compound, space group, functional, result
BaAgInSn2, "I-4m2, #119", r2SCAN, nearest neighbours (Sn–Sn) 2.85 Å; nearest neighbours (Ag–Sn) 2.91 Å; nearest neighbours (In–Sn) 2.91 Å; nearest neighbours (Ba–Sn) 3.79 Å
Li3La2Ni2, "Cmmm, #65", anisotropic Eliashberg theory in r2SCAN, "superconducting temperature by anisotropic Eliashberg theory in r2SCAN, with any correction for spin-orbit coupling 2.3 K"